DFT results

DFT (PBE) run on InAlN2 (space group R3m), +0.8% biaxial strain in the (0001) plane finished: hole effective mass (harmonic mean over directions) = 0.339 m0